Computed values

Q: What does r2SCAN linear response give for Ti5Co6In (space group Cmmm) (transition: Curie)?
A: The mean-field T$_C$ from linear-response exchange parameters is 735 K, the linear-response Curie–Weiss temperature Θ$_{CW}$ is 731 K, the magnon band width W$_{mag}$ (linear-response method) is 830 meV and the spin-wave stiffness D from linear response is 993 meV Å².